First-principles data

Cd2Se3TeZn2 (space group C2), I dopant on a Te site (I_{Te}), 1/4 substitution | DFT (r2SCAN) | unit cell dimension a: 13.32 Å | b: 6.068 Å | unit cell dimension c: 6.083 Å | ⟨d⟩ from the doped site to its 4 NNs: 2.948 Å | relative variation of the volume per atom: 1.847 %
W2RuPt (space group I4/mmm) | DFT (r2SCAN) | unit cell dimension a: 3.902 Å | unit cell dimension c: 7.847 Å | mass per unit volume: 18.45 g/cc | mean nearest-neighbour distance: 2.759 Å
CoNiRu2Si4 (space group Cmmm) | DFT (r2SCAN) | unit cell dimension a: 5.730 Å | b: 8.084 Å | unit cell dimension c: 4.041 Å | mass per unit volume: 7.667 g/cc | mean nearest-neighbour distance: 2.462 Å | d_min(Ni–first shell): 2.459 Å
baddeleyite-type titania, As dopant on a Ti site (As_{Ti}), 12.5% As doping | DFT-PBEsol | unit cell dimension a: 4.801 Å | b: 4.832 Å | unit cell dimension c: 5.051 Å | ⟨d⟩ from the doped site to its 7 NNs: 2.051 Å | relative variation of the volume per atom: 1.106 %
NbO2 (space group I41/amd) | DFT (r2SCAN) | unit cell dimension a: 4.013 Å | unit cell dimension c: 8.805 Å | mass per unit volume: 5.852 g/cc | mean nearest-neighbour distance: 2.007 Å | d_min(Nb–first shell): 2.007 Å | d_max from Nb to its first coordination shell: 2.152 Å [measured: NbO2 (I41/a): density 5.9 g/cm³ (X-ray)]
AsNbPTa (space group Imm2) | DFT (r2SCAN) | unit cell dimension a: 3.367 Å | b: 3.412 Å | unit cell dimension c: 11.58 Å | mass per unit volume: 9.477 g/cc | mean nearest-neighbour distance: 2.558 Å | mean bond length at the P site for 6-fold coordination: 2.552 Å
zircon-type LuPO4 (space group I41/amd) | DFT (LDA) | unit cell dimension a: 6.709 Å | unit cell dimension c: 5.893 Å [measured: a = 6.785, c = 5.947 Å (xenotime, single crystal, single-crystal X-ray diffraction)]
GaIn7Se4Te4 (space group Pm), S dopant on a Te site (S_{Te}) (site 1 of 4), 1/8 substitution | r²SCAN+D3(BJ) | unit cell dimension a: 7.114 Å | b: 4.113 Å | unit cell dimension c: 17.30 Å | ⟨d⟩ from the doped site to its 3 NNs: 2.542 Å | relative variation of the volume per atom: -1.609 %